Computed values

Compound & Symmetry & System & Method & Remark & Result \\
\hline
Mg3HgO4 & Cmmm, no. 65 & nitrogen at the oxygen position (N_O), site 4h at 0.22 0 0.5, in equilibrium with the phases into which the crystal would decompose & r²SCAN with HSE06 band edges & - & formation energy with Fermi level at valence band top (charge -1) 6.20 eV \\
Ca3Si8P14 & P21/c & C on P's site, site 4e at 0.42 0.68 0.72, in the growth that favours it most & r²SCAN with HSE06 band edges & - & formation energy with Fermi level at valence band top (charge 0) 2.03 eV; formation energy with Fermi level at valence band top (charge -1) 2.06 eV \\
4H-Ge & P63/mmc & Ge vacancy, site 4e at 0 0 0.09, in the growth that favours it most & r²SCAN with HSE06 band edges & In silicon so small a cell misses the pairing of the vacancy's bonds, so +1 comes out stable, which it isn't, and in r2SCAN the levels were 0.4 eV off & formation energy with Fermi level at valence band top (charge 0) 2.88 eV; formation energy with Fermi level at valence band top (charge -1) 2.90 eV; formation energy with Fermi level at valence band top (charge -2) 2.99 eV; formation energy with Fermi level at valence band top (charge -3) 3.87 eV \\
HoAl3(BO3)4 & R32 & Mg on Al's site, in the growth that favours it most & r²SCAN with HSE06 band edges & further charges may be stable & formation energy with Fermi level at valence band top (charge 0) 1.65 eV; formation energy with Fermi level at valence band top (charge -1) 3.40 eV \\
CsOH·3H2O & P21/c, no. 14 & cesium vacancy (V_Cs), in the growth that favours it most & r²SCAN+rVV10 with HSE06 band edges & further charges may be stable & formation energy with Fermi level at valence band top (charge 0) 1.64 eV; formation energy with Fermi level at valence band top (charge -1) 4.04 eV \\
ZrS2 & R-3m & interstitial Zr, in the growth that favours it most & r²SCAN+rVV10 with HSE06 band edges & further charges may be stable; Its formation energy is below zero at every Fermi level, so either the crystal takes up this defect in bulk, or a competing phase that would limit it isn't listed & formation energy with Fermi level at valence band top (charge +4) -6.88 eV \\
RhSF & P3m1 & interstitial F, in the growth that favours it most & r²SCAN+rVV10 with HSE06 band edges & - & formation energy with Fermi level at valence band top (charge +1) 0.26 eV; formation energy with Fermi level at valence band top (charge 0) 1.78 eV; formation energy with Fermi level at valence band top (charge -1) 2.59 eV \\
K3Na2SnP3 & Cmce, no. 64 & sodium on the tin site (Na_Sn), in the growth that favours it most & r²SCAN+rVV10 with HSE06 band edges & further charges may be stable & formation energy with Fermi level at valence band top (charge +2) 1.14 eV; formation energy with Fermi level at valence band top (charge +1) 1.55 eV; formation energy with Fermi level at valence band top (charge 0) 2.09 eV; formation energy with Fermi level at valence band top (charge -1) 2.52 eV; formation energy with Fermi level at valence band top (charge -2) 3.56 eV; formation energy with Fermi level at valence band top (charge -3) 5.30 eV \\
La3CuSnSe7 & P63, no. 173 & selenium vacancy (V_Se), site 6c at 0.09 0.57 0.75, in the growth that favours it most & r²SCAN+rVV10 with HSE06 band edges & - & formation energy with Fermi level at valence band top (charge +2) 0.04 eV \\
beta-silver metavanadate & Cm, no. 8 & vanadium vacancy (Vac_V), site 2a at 0.87 0 0.3, in equilibrium with the phases into which the crystal would decompose & r²SCAN with HSE06 band edges & further charges may be stable & formation energy with Fermi level at valence band top (charge +1) 4.94 eV; formation energy with Fermi level at valence band top (charge -1) 5.19 eV; formation energy with Fermi level at valence band top (charge -2) 7.31 eV; formation energy with Fermi level at valence band top (charge -3) 9.99 eV; formation energy with Fermi level at valence band top (charge -4) 12.03 eV; formation energy with Fermi level at valence band top (charge -5) 14.69 eV \\
tungsten dinitride & Fd-3m, no. 227 & nitrogen vacancy (V_N), in equilibrium with the phases into which the crystal would decompose & r²SCAN with HSE06 band edges & - & formation energy with Fermi level at valence band top (charge +1) 1.50 eV; formation energy with Fermi level at valence band top (charge 0) 2.87 eV \\
CuIn3P2Te2 & P-4m2 & In on Cu's site, in the growth that favours it most & r²SCAN+rVV10 with HSE06 band edges & further charges may be stable & formation energy with Fermi level at valence band top (charge +2) -0.04 eV; formation energy with Fermi level at valence band top (charge +1) 0.74 eV; formation energy with Fermi level at valence band top (charge 0) 1.53 eV \\
Sr3As4 & Fdd2, no. 43 & tellurium at the arsenic position (Te_As), site 16b at 0.09 0.33 0.48, in the growth that favours it most & r²SCAN+rVV10 with HSE06 band edges & - & formation energy with Fermi level at valence band top (charge +1) 0.47 eV; formation energy with Fermi level at valence band top (charge 0) 1.00 eV; formation energy with Fermi level at valence band top (charge -1) 1.80 eV \\
C10H12CdN4O4 & P-1, no. 2 & fluorine at the oxygen position (F_O), site 2i at 0.13 0.29 0.89, in equilibrium with the phases into which the crystal would decompose & r²SCAN+rVV10 with HSE06 band edges & - & formation energy with Fermi level at valence band top (charge +1) -0.04 eV; formation energy with Fermi level at valence band top (charge 0) 3.05 eV; formation energy with Fermi level at valence band top (charge -1) 6.23 eV \\
Zn2Si2SbAs3 & C2, no. 5 & lithium at the zinc position (Li_Zn), in the growth that favours it most & r²SCAN with HSE06 band edges & - & formation energy with Fermi level at valence band top (charge 0) 1.21 eV; formation energy with Fermi level at valence band top (charge -1) 1.24 eV \\
silver orthoborate & R-3c, no. 167 & oxygen vacancy (V_O), in equilibrium with the phases into which the crystal would decompose & r²SCAN with HSE06 band edges & further charges may be stable & formation energy with Fermi level at valence band top (charge +2) 1.08 eV; formation energy with Fermi level at valence band top (charge +1) 2.16 eV; formation energy with Fermi level at valence band top (charge 0) 3.21 eV \\